Computed values

formula	space group	system	theory	remark	result	experimental value
Ti7Sn4	P6_3/mmc, #194	-	DFT-r2SCAN	-	density 6.41 g/cm³; energy above competing phases 9 meV/atom; cohesive energy 4.54 eV/atom; states at Fermi level 0.59 per eV per atom	-
V3MoC4	P6_3/mmc, #194	-	DFT-r2SCAN	-	shear modulus 216 GPa; Young's modulus 530 GPa	-
Au2MgZn	P4/mmm, #123	-	DFT-PBEsol	doubtful	mean Fermi velocity 12.80 10⁵ m/s	-
ε-Ag3Sn	Pmmn, #59	+2% (001) biaxial strain	DFT-PBEsol	without LO-TO splitting	top optical phonon 150 cm⁻¹	-
MgHg2Be3S6	Cm	-	DFT-PBEsol	-	energy of formation -0.8 eV per atom	-
scheelite-type LaAsO4	-	As vacancy, at the chemical potential limit most favorable to the defect	r2SCAN with HSE06 band edges	further charges may be stable	formation energy with Fermi level in mid gap 5.67 eV	-
Cs2CaIBr3	Immm	-	DFT-HSE06	-	computed band gap 5.3 eV	-
TiTaCo4Ni2	Pmm2, #25	-	DFT-PBEsol	-	volume 11 Å³ per atom	-
MgZnS2	P3m1	+2% uniaxial strain along [1-100]	DFT-r2SCAN	-	lowest optical phonon at the zone centre (negative if imaginary) 79.45 cm⁻¹; mean lattice thermal conductivity at 300 K 16.21 W/(m K); lattice thermal conductivity across the c axis at 300 K 17.44 W/(m K); lattice thermal conductivity along the c axis at 300 K 13.75 W/(m K); mean lattice thermal conductivity at 300 K with a single isotope of each element 16.91 W/(m K)	-
MgCu2Zn3	Cmmm, #65	-	DFT-PBEsol	-	density of states within about 0.4 eV of the Fermi level 0.286 states/eV per atom; highest zone-centre vibration of the computed cell 310.3 cm⁻¹	-
FrBiO3	R-3, #148	-	DFT-r2SCAN	-	mean electron mass 0.46 electron masses	-
AuV2S4	Imm2, #44	-	r2SCAN shifted to the HSE06 gap	-	refractive index at 589 nm (along a) 3.01; refractive index at 589 nm (along b) 3.35; refractive index at 589 nm (along c) 3.18	-
K2RbBiF6	R3, #146	ε_biax = +3% in the (11-20) plane, all other strains zero	DFT-HSE06	-	computed smallest direct gap 6.247 eV	-
MgTe	F-43m, #216	-	DFT (LDA)	-	computed band gap 2.4 eV	band gap = 3.4 eV (zincblende, direct, low temperature)
Sc5Zr5Ga6	Amm2, #38	-	DFT-r2SCAN	-	ratio of the second-greatest to the greatest of the three principal plasma energies 0.95; share of sunlight that a flat surface absorbs 45 %; transmittance of daylight through a film 10 nm thick 27 %; plasmonic quality −ε1/ε2 at 633 nm 0.13; reflectance at 633 nm 56 %; contrast of the reflectance between polarisations at 633 nm 5 points	-
Y3HfN4	Cmmm, #65	-	PBEsol with spin–orbit coupling	-	resistivity rise at 300 K 0.47 % per K; resistivity at 77 K 0.91 μΩ cm; resistivity of 8nm wire along best of three axes at 300 K 31 μΩ cm; current weighted mean free path at 300 K 13 nm; Drude lifetime at 300 K 14 fs; electronic thermal conductivity by Wiedemann Franz at 300 K 51 W/(m K)	-
Ta3AsP6O24	R3	-	DFT-r2SCAN	-	mean Bader charge (Ta) 3.18 e; mean Bader charge (As) 2.03 e; mean Bader charge (P) 3.91 e; mean Bader charge (O) -1.46 e	-
HfO2	Pca2_1, #29	Sc-for-Hf substitution paired with a Ta-for-Hf substitution	PBE0	some electrons of Sc_Hf–Ta_Hf(-6) may be the host's own; Sc_Hf–Ta_Hf(-6) may not be converged; some electrons of Ta_Hf(-5) may be the host's own; Ta_Hf(-5) may not be converged	binding energy (positive if they attract) (Sc_Hf(-1) + Ta_Hf(-5) → Sc_Hf–Ta_Hf(-6)) -0.66 eV	-
Pd4Au4Bi	I4/mmm, #139	-	DFT-r2SCAN	-	computed band gap 0.0 eV	-
Mg4Pt2AgAu	R-3m, #166	-	DFT-r2SCAN	metallic, and in good metals electrons carry most of the heat	bulk over shear modulus 3.10; longitudinal sound speed 3.90 km/s; transverse sound speed 1.85 km/s; mean sound speed 2.08 km/s; Debye temperature 244 K; minimum lattice thermal conductivity 0.65 W/(m K)	-
bilayer with MoxW1−xTe2 (x = 0.25) on top of WSeS	-	-	r2SCAN+rVV10 with HSE06 band edges	this method failed a lab check: barrier for holes	hole barrier from the lower sheet into the upper -1.019 eV	-
CdGe2Br6	C2/m, #12	-	r2SCAN+rVV10	-	electron mass (along b) 0.28 m_e; electron mass (at 21° from [101]) 0.44 m_e; electron mass (at 3° from [10−1]) 2.3 m_e	-
Sr3AgBiO6	R-3c, #167	-	DFT-r2SCAN	-	bulk over shear modulus 2.22; longitudinal sound speed 4.71 km/s; transverse sound speed 2.50 km/s; mean sound speed 2.80 km/s; Debye temperature 334 K; minimum lattice thermal conductivity 0.87 W/(m K)	-
Co8Pt3	C2/m, #12	-	DFT-r2SCAN	-	net moment 1.5 μB per atom	-
KAgCl2	C2/m	-	DFT-PBEsol	-	mean electronic relative permittivity 2.378; long-wavelength refractive index (mean over directions) 1.542	-
Y4Zn	C2/m, #12	-	DFT-r2SCAN	-	nearest neighbours (Y–Zn) 3.05 Å	-
C11H15N5OS2	P-1, #2	-	DFT-HSE06	-	computed band gap 4.5 eV	-
Ga4AlSb5	Cm, #8	-	DFT (LDA)	doubtful: the gap is so narrow that the bands may be inverted	hole mass (harmonic mean over directions) 0.048 m_e	-
AgPuCl6	R-3, #148	-	r2SCAN+U	-	volume 27 Å³ per atom	-
Ge0.90625Sn0.09375/ZnS0.5625Te0.4375 on Ge(110)	-	-	HSE06 with spin–orbit coupling	-	hole barrier from the first layer into the second 1.348 eV; computed first layer's gap 0.364 eV; computed second layer's gap 2.203 eV	-
C12H16Cl4N2O6Pt	P-1, #2	P = 4 GPa	HSE06+D3(BJ)	-	mean electron mass 1.64 electron masses	-
wurtz-stannite Ag2CdSnS4	-	-	GW (G0W0@r2SCAN)	-	quasiparticle weight at valence top 0.75; quasiparticle weight at conduction bottom 0.79	-